First-principles data

* 3R-AlAgO2, electrons in the conduction band: HSE06+SOC S at carrier concentration 1e+18 cm⁻³ and T = 600 K -532 μV/K, S at carrier concentration 1e+19 cm⁻³ and T = 600 K -336 μV/K, S at carrier concentration 1e+20 cm⁻³ and T = 600 K -156 μV/K, S at carrier concentration 1e+21 cm⁻³ and T = 600 K -49 μV/K
* Pt2Y2O7 (Fd-3m), electrons in the conduction band: r2SCAN+SOC S at carrier concentration 1e+18 cm⁻³ and T = 600 K -658 μV/K, S at carrier concentration 1e+19 cm⁻³ and T = 600 K -460 μV/K, S at carrier concentration 1e+20 cm⁻³ and T = 600 K -266 μV/K, S at carrier concentration 1e+21 cm⁻³ and T = 600 K -98 μV/K
* ScBi3O6 (R-3), mobile holes (h⁺): r2SCAN+SOC S at carrier concentration 1e+18 cm⁻³ and T = 600 K 721 μV/K, S at carrier concentration 1e+19 cm⁻³ and T = 600 K 522 μV/K, S at carrier concentration 1e+20 cm⁻³ and T = 600 K 325 μV/K, S at carrier concentration 1e+21 cm⁻³ and T = 600 K 132 μV/K
* Na2S2O8 (P-1), mobile holes (h⁺): r2SCAN+SOC (remark: The holes are so heavy that they may hop rather than move in bands, which the calculation assumes) S at carrier concentration 1e+18 cm⁻³ and T = 600 K 822 μV/K, S at carrier concentration 1e+19 cm⁻³ and T = 600 K 623 μV/K, S at carrier concentration 1e+20 cm⁻³ and T = 600 K 425 μV/K, S at carrier concentration 1e+21 cm⁻³ and T = 600 K 224 μV/K
* Al4GaP5 (Imm2), mobile holes (h⁺): HSE06+SOC S at carrier concentration 1e+18 cm⁻³ and T = 600 K 666 μV/K, S at carrier concentration 1e+19 cm⁻³ and T = 600 K 468 μV/K, S at carrier concentration 1e+20 cm⁻³ and T = 600 K 273 μV/K, S at carrier concentration 1e+21 cm⁻³ and T = 600 K 102 μV/K
* AlY3O6 (Cmc2_1), electrons in the conduction band: HSE06+SOC S at carrier concentration 1e+18 cm⁻³ and T = 600 K -556 μV/K, S at carrier concentration 1e+19 cm⁻³ and T = 600 K -362 μV/K, S at carrier concentration 1e+20 cm⁻³ and T = 600 K -197 μV/K, S at carrier concentration 1e+21 cm⁻³ and T = 600 K -107 μV/K
* BeCu2GeTe4 (I-4), electrons in the conduction band: r2SCAN+SOC (remark: The undoped crystal's own electrons and holes change the coefficient by 10 μV/K or more up to 10¹⁹ per cm³ at 300 K, up to 10¹⁹ at 600 K and up to 10²⁰ at 900 K, and the second set's often at heavier doping and lower temperature too. Those values hang on the gap, and on giving electrons and holes the same relaxation time. r2SCAN usually makes a gap too narrow. HSE06 gives these bands a gap of 0.52 eV) S at carrier concentration 1e+18 cm⁻³ and T = 600 K -34 μV/K, S at carrier concentration 1e+19 cm⁻³ and T = 600 K -81 μV/K, S at carrier concentration 1e+20 cm⁻³ and T = 600 K -128 μV/K, S at carrier concentration 1e+21 cm⁻³ and T = 600 K -61 μV/K
* Mo3InSe3 (P6_3/m), electrons in the conduction band: r2SCAN+SOC (remark: The undoped crystal's own electrons and holes change the coefficient by 10 μV/K or more up to 10²⁰ per cm³ at 300 K, up to 10²⁰ at 600 K and up to 10²¹ at 900 K, and the second set's often at heavier doping and lower temperature too. Those values, of which some even have their sign reversed, hang on the overlap, and on giving electrons and holes the same relaxation time. r2SCAN can close a real gap. HSE06 gives these bands no gap) S at carrier concentration 1e+19 cm⁻³ and T = 600 K 1 μV/K, S at carrier concentration 1e+21 cm⁻³ and T = 600 K -17 μV/K